[HSE] cubic Cr4AgZnSe8 (F-43m): magnetic moment = 11.26 μB per formula unit
[r2SCAN+rVV10] monoclinic sodium hexachloroniobate (NaNbCl6) (P2_1): magnetic moment = 0.00 μB/formula unit
[PW91] orthorhombic CuSn3O4 (Fmm2): magnetic moment = 0.00 μB per formula unit
[rMGGAC] cubic CrAu3 (Pm-3m): net magnetic moment = 4.67 μB/formula unit
[r²SCAN] orthorhombic SrCrMn2F8 (Cmmm) (remark: not the ground state): magnetic moment = 14.00 μB/formula unit
[HSE] orthorhombic Mg2Sc2Sn2O9 (Pbcn): magnetic moment = 0.00 μB/formula unit
[r²SCAN] Zn2AuAlSe4 (I-42m): total spin moment = 0.00 μB/formula unit
[r2SCAN+rVV10] trigonal Cd2MnI6 (P-31m): magnetic moment = 0.00 μB per formula unit
[GGA-PBE] trigonal Ti2NCl2 (P-3m1): net moment m per formula unit = 0.00 Bohr magnetons
[SCAN] monoclinic NaCoZr2Cl11 (C2/m) (remark: another spin order may be lower): magnetic moment per formula unit = 3.0 μB
[r2SCAN+rVV10] monoclinic PuSbOS2 (P2_1/m): total spin moment = 4.77 μB/formula unit
[r²SCAN] monoclinic cadmium arsenate (Cd3(AsO4)2) (P2_1/c): net magnetic moment = 0.00 μB/formula unit
[r²SCAN] monoclinic LaMg2TaO6 (P2_1): net magnetic moment = 0.00 μB/formula unit
[r2SCAN+rVV10] monoclinic titanium(III) sulfide (Ti2S3) (P2_1/m): net moment m per formula unit = 0.00 Bohr magnetons
[r²SCAN] tetragonal Hf4TiN5 (I4/m): magnetic moment per formula unit = 0.41 μB
[r²SCAN] Zr3Al3N (Fd-3m): total spin moment = 0.00 μB per formula unit
[MS1] triclinic InFeF6 (P-1): total spin moment = 0.00 μB/formula unit
[HSEsol] tetragonal NaTl3Te4 (I422): magnetic moment = 0.00 μB per formula unit
[r²SCAN] orthorhombic BaMnFeAs2 (Cccm): total magnetic moment per formula unit = 1.0 μB
[r²SCAN] orthorhombic Ca3Pd (Pnma): magnetic moment = 0.00 μB/formula unit
[r2SCAN+U] orthorhombic Cs2Co2O5 (Cmce): total magnetic moment = 0.00 μB/formula unit
[r²SCAN] orthorhombic La3CSb (Cmcm) (remark: the magnetic order is undecided): total spin moment per formula unit = 1.57 μB
[r2SCAN+rVV10] monoclinic LaH(CN2) (P2_1/m): total spin moment = 0.00 μB/formula unit
[HSE] tetragonal In2AlBAs4 (I-4): total magnetic moment = 0.00 μB/formula unit